Simulation summary

We ran r²SCAN on Pd<sub>6</sub>Pt<sub>2</sub>Ge [P-1] and found that its formation energy relative to the convex hull is 69 meV per atom, its cohesion energy is 4.58 eV atom⁻¹, its density of states at the Fermi level is 1.14 per eV per atom, its bare Sommerfeld coefficient is 24.12 mJ/(mol K²), its mass density is 13.6 g cm⁻³ and its E<sub>form</sub> (SOC) is -0.147 eV atom⁻¹.
In experiments on Si3N4 (phase not stated), the standard entropy is 64.2 J/(mol K) (298.15 K). We ran r2SCAN, harmonic on beta-Si<sub>3</sub>N<sub>4</sub> and found that its r2SCAN first phonon gap ω<sub>top</sub>/ω<sub>bottom</sub> (no gap = 1) is 1.16, its zero-point energy (ZPE) calculated with r2SCAN is 116.3 meV per atom and its r2SCAN vibrational entropy at 298 K is 60.2 J/(mol K).
When YbSbI6 [C2] is calculated with r2SCAN+rVV10, the formation energy relative to the convex hull is 1 meV per atom, the cohesion energy is 2.60 eV atom⁻¹, the density of states at the Fermi level is 0.88 per eV per atom, the bare Sommerfeld coefficient is 16.48 mJ/(mol K²), the mass density is 5.32 g cm⁻³ and the E<sub>form</sub> (SOC) is -0.879 eV atom⁻¹.
We ran PBEsol+DMFT on Ta<sub>3</sub>Ti<sub>3</sub>Ir<sub>2</sub> [R32] and found that its linear specific heat coefficient γ is 13.032 mJ/(mol K²).
We ran r²SCAN on Zr<sub>3</sub>CoIn [C2/m] and found that its formation energy relative to the convex hull is 113 meV per atom, its cohesion energy is 5.06 eV atom⁻¹, its density of states at the Fermi level is 0.72 per eV per atom, its bare Sommerfeld coefficient is 8.50 mJ/(mol K²) and its mass density is 7.27 g cm⁻³.
We ran r2SCAN+rVV10 on Sb<sub>0.37</sub>S<sub>0.63</sub> glass (remark: a learned potential made the glass) and found that its vibrational entropy (300 K) is 4.35 k_B per atom and its zero point energy E<sub>ZP</sub> is 33.0 meV per atom.
We ran PBEsol on cubic perovskite BaNbO<sub>3</sub> and found that its frequency of the lowest Γ-point optical mode (negative values denote imaginary frequencies) is 133.3 cm⁻¹, its isotropically averaged linear thermal expansion coefficient (TEC) at 300 K is 6.805 ppm/°C, its heat-capacity-weighted average of the mode Grüneisen parameters at 300 K is 1.531, its constant-pressure heat capacity (Cp) at 300 K is 103.20 J/(mol K) and its S(298.15 K) is 109.70 J/(mol K).
We ran r²SCAN on WMnIr<sub>2</sub> [P4/mmm] and found that its formation energy relative to the convex hull is 122 meV per atom, its cohesion energy is 6.63 eV atom⁻¹, its density of states at the Fermi level is 0.57 per eV per atom, its bare Sommerfeld coefficient is 5.32 mJ/(mol K²), its mass density is 18.39 g cm⁻³ and its E<sub>form</sub> (SOC) is -0.264 eV atom⁻¹.
We ran r²SCAN on Zr<sub>3</sub>NiAl<sub>2</sub>C [Fd-3m] and found that its formation energy relative to the convex hull is 0.0 meV per atom, its cohesion energy is 5.98 eV atom⁻¹, its density of states at the Fermi level is 0.46 per eV per atom, its bare Sommerfeld coefficient is 7.63 mJ/(mol K²) and its mass density is 5.95 g cm⁻³.
When Mn<sub>2</sub>Ir<sub>5</sub>SiB<sub>2</sub> [P4/mbm] is calculated with r²SCAN, the formation energy relative to the convex hull is 0.0 meV per atom, the cohesion energy is 6.46 eV atom⁻¹, the density of states at the Fermi level is 0.15 per eV per atom, the bare Sommerfeld coefficient is 3.6 mJ/(mol K²), the mass density is 14.91 g cm⁻³ and the E<sub>form</sub> (SOC) is -0.523 eV atom⁻¹.
We ran r²SCAN on Zr<sub>2</sub>Au<sub>2</sub>Ga<sub>3</sub> [Cmcm] and found that its formation energy relative to the convex hull is 101 meV per atom, its cohesion energy is 4.33 eV atom⁻¹, its density of states at the Fermi level is 0.37 per eV per atom, its bare Sommerfeld coefficient is 6.16 mJ/(mol K²), its mass density is 10.23 g cm⁻³ and its E<sub>form</sub> (SOC) is -0.520 eV atom⁻¹.
We ran r²SCAN on La<sub>5</sub>Ni<sub>2</sub>Al<sub>3</sub> [Cmcm] and found that its formation energy relative to the convex hull is 3 meV per atom, its cohesion energy is 4.39 eV atom⁻¹, its density of states at the Fermi level is 0.84 per eV per atom, its bare Sommerfeld coefficient is 19.9 mJ/(mol K²) and its mass density is 5.78 g cm⁻³.
When CeCuH4 [Ama2] is calculated with r²SCAN, the formation energy relative to the convex hull is 0.0 meV per atom, the cohesion energy is 3.30 eV atom⁻¹, the density of states at the Fermi level is 0.05 per eV per atom, the bare Sommerfeld coefficient is 0.66 mJ/(mol K²) and the mass density is 5.89 g cm⁻³.
When Pb<sub>2</sub>YSbO<sub>6</sub> [C2/c] is calculated with r²SCAN, the constant-volume heat capacity (Cv, 50 K) is 56 J/(mol K), the constant-volume heat capacity (Cv, 100 K) is 110 J/(mol K), the constant-volume heat capacity (Cv, 200 K) is 175 J/(mol K), the constant-volume heat capacity (Cv, 298 K) is 206 J/(mol K), the constant-volume heat capacity (Cv, 600 K) is 236 J/(mol K) and the constant-volume heat capacity (Cv, 1000 K) is 244 J/(mol K).
We ran r²SCAN on Ca<sub>5</sub>Ge<sub>3</sub>O<sub>11</sub> [P-1] and found that its phonon contribution to the entropy (T = 50 K) is 23 J/(mol K), its phonon contribution to the entropy (T = 100 K) is 93 J/(mol K), its phonon contribution to the entropy (T = 200 K) is 251 J/(mol K), its phonon contribution to the entropy (T = 298 K) is 384 J/(mol K), its phonon contribution to the entropy (T = 600 K) is 667 J/(mol K) and its phonon contribution to the entropy (T = 1000 K) is 897 J/(mol K).
When Ge<sub>0.21</sub>As<sub>0.26</sub>Te<sub>0.43</sub>Se<sub>0.1</sub> glass is calculated with r2SCAN+rVV10 (remark: a learned potential made the glass), the vibrational entropy (300 K) is 5.28 k_B per atom and the zero point energy E<sub>ZP</sub> is 23.3 meV per atom.